Formula; Method; Remark; Result
strontium hafnate (001) (Pnma) deposited on strontium pyroniobate (010) (Cmc21); r2SCAN+rVV10 with HSE06 band edges; -; "valence-band offset (SrHfO3 minus Sr2Nb2O7) 0.280 eV; conduction-band offset (SrHfO3 minus Sr2Nb2O7) 1.97 eV"
InGaP2 (100) (P-4m2) [zincblende (110)] deposited on gadolinium indate (11-20) (P63cm); r2SCAN+rVV10 with HSE06 band edges; 4f levels left out; "valence-band offset (InGaP2 minus GdInO3) 1.92 eV; conduction-band offset (InGaP2 minus GdInO3) 0.16 eV"
vanadium pentoxide (001) (P21/m) deposited on terbium phosphate (100) (I41/amd); r2SCAN+rVV10 with HSE06 band edges; 4f levels left out; "valence-band offset (V2O5 minus TbPO4) -1.46 eV; conduction-band offset (V2O5 minus TbPO4) -6.54 eV"
germanium monosulfide (001) (Pnma) deposited on titanium nickel tin (110) (F-43m); r2SCAN+rVV10 with HSE06 band edges; -; "valence-band offset (GeS minus TiNiSn) -0.131 eV; conduction-band offset (GeS minus TiNiSn) 0.962 eV"
silver selenate (001) (Fddd) deposited on barium magnesium niobate (0001) (P-3m1); r2SCAN+rVV10 with HSE06 band edges; -; "valence-band offset (Ag2SeO4 minus Ba3MgNb2O9) -1.16 eV; conduction-band offset (Ag2SeO4 minus Ba3MgNb2O9) -3.39 eV"
Al5C3N (0001) (P63/mmc) deposited on potassium arsenide (10-10) (P63/mmc), fit 2; r2SCAN+rVV10 with HSE06 band edges; -; "valence-band offset (Al5C3N minus K3As) -2.03 eV; conduction-band offset (Al5C3N minus K3As) -0.455 eV"
I-42d CuInSe2(101) on I-42d CdGeAs2(101), fit 2; r2SCAN+rVV10; this method missed its lab check; "valence-band offset (CuInSe2 minus CdGeAs2) -0.26 eV; conduction-band offset (CuInSe2 minus CdGeAs2) -0.37 eV"
zinc germanium phosphide (100) (I-42d) deposited on CaGeN2 (001) (I-42d); r2SCAN+rVV10 with HSE06 band edges; -; "valence-band offset (ZnGeP2 minus CaGeN2) 1.36 eV; conduction-band offset (ZnGeP2 minus CaGeN2) -0.781 eV"